Computed values

GGA-PBE predicts that TiNbO4 (R-3m, No. 166) has a unit-cell volume (hexagonal axes, Z = 3) of 179.7 Å³.

r²SCAN gives Y7InN7 (I4/mmm, No. 139) a unit-cell volume (60 atoms) of 946.2 Å³.